{"compound": "β-Ca2SiO4", "space_group": "P21/c", "system": "N dopant on an O site, 4e (0.33, 0.75, 0.31)", "method": "r2SCAN with HSE06 band edges", "zero phonon line (electron capture at charge 0) [eV]": 4.12, "relaxation energy (electron capture at charge 0) [eV]": 1.37, "mean phonon energy (electron capture at charge 0) [meV]": 68, "lower bound on the Huang Rhys factor (electron capture at charge 0)": 20.1, "emission peak if radiative (electron capture at charge 0) [eV]": 2.76}
{"compound": "F6 Ti1 Zn1", "space_group": "R-3", "system": "Li dopant on a Zn site", "method": "r2SCAN with HSE06 band edges", "remark": "further charges may be stable", "zero phonon line (electron capture at charge 0) [eV]": 4.77, "relaxation energy (electron capture at charge 0) [eV]": 2.45, "mean phonon energy (electron capture at charge 0) [meV]": 42, "lower bound on the Huang Rhys factor (electron capture at charge 0)": 58.1, "classical barrier to nonradiative capture (electron capture at charge 0) [eV]": 0.55, "emission peak if radiative (electron capture at charge 0) [eV]": 2.32}
{"compound": "petedunnite (CaZnSi2O6)", "space_group": "C2/c", "system": "Li on Zn's site", "method": "r2SCAN with HSE06 band edges", "remark": "further charges may be stable", "zero phonon line (electron capture at charge 0) [eV]": 4.85, "relaxation energy (electron capture at charge 0) [eV]": 1.30, "mean phonon energy (electron capture at charge 0) [meV]": 82, "lower bound on the Huang Rhys factor (electron capture at charge 0)": 15.8, "classical barrier to nonradiative capture (electron capture at charge 0) [eV]": 2.42, "emission peak if radiative (electron capture at charge 0) [eV]": 3.55}
{"compound": "Be1 Te2 Zn1", "space_group": "Pmn21", "system": "native Te interstitial", "method": "r2SCAN+rVV10 with HSE06 band edges", "zero phonon line (hole capture at charge -1) [eV]": 2.00, "relaxation energy (hole capture at charge -1) [eV]": 0.55, "emission peak if radiative (hole capture at charge -1) [eV]": 1.46, "emission width at 300 K (hole capture at charge -1) [eV]": 0.41}
{"compound": "ZrO2", "space_group": "Pca21", "system": "interstitial Cl", "method": "r2SCAN with HSE06 band edges", "remark": "further charges may be stable", "zero phonon line (electron capture at charge 0) [eV]": 4.08, "relaxation energy (electron capture at charge 0) [eV]": 1.47, "mean phonon energy (electron capture at charge 0) [meV]": 64, "lower bound on the Huang Rhys factor (electron capture at charge 0)": 22.9}
{"compound": "Mg1 S1 Se1 Zn1", "space_group": "P3m1", "system": "Se monovacancy", "method": "r2SCAN with HSE06 band edges", "remark": "further charges may be stable", "zero phonon line (electron capture at charge +2) [eV]": 1.44, "relaxation energy (electron capture at charge +2) [eV]": 1.26, "mean phonon energy (electron capture at charge +2) [meV]": 16, "lower bound on the Huang Rhys factor (electron capture at charge +2)": 77.7, "classical barrier to nonradiative capture (electron capture at charge +2) [eV]": 0.01}
{"compound": "B6O", "space_group": "R-3m", "system": "F on O's site", "method": "r2SCAN with HSE06 band edges", "zero phonon line (hole capture at charge 0) [eV]": 2.40, "relaxation energy (hole capture at charge 0) [eV]": 0.17, "mean phonon energy (hole capture at charge 0) [meV]": 76, "lower bound on the Huang Rhys factor (hole capture at charge 0)": 2.3, "classical barrier to nonradiative capture (hole capture at charge 0) [eV]": 7.15, "emission peak if radiative (hole capture at charge 0) [eV]": 2.23}
{"compound": "CuPt-type InGaP2", "system": "P monovacancy, 3a (0, 0, 0.62)", "method": "r2SCAN with HSE06 band edges", "zero phonon line (hole capture at charge 0) [eV]": 0.87, "relaxation energy (hole capture at charge 0) [eV]": 0.22, "mean phonon energy (hole capture at charge 0) [meV]": 23, "lower bound on the Huang Rhys factor (hole capture at charge 0)": 9.7, "classical barrier to nonradiative capture (hole capture at charge 0) [eV]": 0.48, "emission peak if radiative (hole capture at charge 0) [eV]": 0.65}